With r2SCAN, we obtain for CdZn2SeTe2 (P3m1) a unit-cell volume (Z = 1) of 172.0 Å³. Calculations on rocksalt EuTe (Fm-3m) with vdW-DF-cx yield a unit-cell volume of 264.1 Å³ and a number of atoms in the cell of 8. With r2SCAN+U, we obtain for MnTiO3 (Pnma) a unit-cell volume (Z = 4) of 206.8 Å³. With r2SCAN, we obtain for LaAuRuO4 (Pbam) a unit-cell volume (56 atoms) of 809.8 Å³ and a volume per atom of 14.46 Å³. With r2SCAN, we obtain for NaH3Se2O6 (P21/c) a unit-cell volume (Z = 2) of 286.3 Å³. Calculations on ScGe2GaTe5 (P3m1) with rVV10 yield a unit-cell volume (Z = 1) of 265.4 Å³. With PET-OMAD-S (machine-learned potential), we obtain for zincblende BeS a unit-cell volume (8 atoms) of 113.3 Å³ and a volume per atom of 14.17 Å³. Calculations on BeOsSn (I4mm) with N12 yield a unit-cell volume (Z = 2) of 85.03 Å³. With r2SCAN+D4, we obtain for Na2Ti3O7 (P21/m) a unit-cell volume of 287.5 Å³ and a number of formula units Z of 2. Calculations on BiCdO2Cl (P21/m) with PBE+D3 yield a unit-cell volume of 190.6 Å³, a number of atoms in the cell of 10 and a volume per atom of 19.06 Å³. With PBEsol, we obtain for Li2CdSnTe3Se (Cm) a unit-cell volume (Z = 2) of 482.2 Å³ and a volume per atom of 30.14 Å³. Calculations on Rb2LiCrS4 (Fddd) with r2SCAN+rVV10 yield a unit-cell volume of 1685 Å³ and a number of formula units Z of 8. With PBEsol, we obtain for Ga3Al2N3As2 (R3m) a unit-cell volume (hexagonal axes, Z = 3) of 452.4 Å³. Calculations on MgAuAs (P63mc) with PET-OMAD-S (machine-learned potential) yield a unit-cell volume (6 atoms) of 115.2 Å³ and a volume per atom of 19.20 Å³. With rev-vdW-DF2, we obtain for VSe2 (P-3m1) (remark: not the ground state; doubtful) a unit-cell volume of 58.83 Å³ and a number of formula units Z of 1. With r2SCAN, we obtain for Ti3Pt2Ni (P21/m) (remark: doubtful: it relaxed to a cell whose proportions differ from the given one's by over 8%) a unit-cell volume of 182.9 Å³, a number of atoms in the cell of 12 and a volume per atom of 15.24 Å³. With r2SCAN+rVV10, we obtain for TiRhNi2 (P4/mmm) a unit-cell volume (4 atoms) of 48.86 Å³ and a volume per atom of 12.22 Å³. Calculations on Ba3V2O8 (R-3m) with BLYP yield a unit-cell volume (hexagonal axes) of 664.4 Å³ and a number of atoms in the cell of 39. With MACE-MPA-0+D3(BJ) (machine-learned potential), we obtain for ordered MoS0.75Se1.25 (P3m1) a unit-cell volume of 231.8 Å³ and a number of atoms in the cell of 12. Calculations on Y2Sc3GaN6 (C2/m) with MACE-MPA-0 (machine-learned potential) yield a unit-cell volume of 298.4 Å³ and a number of formula units Z of 2. With MACE-MPA-0 (machine-learned potential), we obtain for InAuO (P4/mmm) a unit-cell volume of 53.62 Å³ and a number of formula units Z of 1. Calculations on Hf3PdCoAuAl3 (P-6) with PBEsol yield a unit-cell volume (Z = 1) of 149.8 Å³. Calculations on Li2Nb2SeS5 (Cm) with r2SCAN yield a unit-cell volume (20 atoms) of 352.1 Å³. Calculations on Sc4CoNi3 (P4/mmm) with PBEsol yield a unit-cell volume (8 atoms) of 120.5 Å³ and a volume per atom of 15.06 Å³.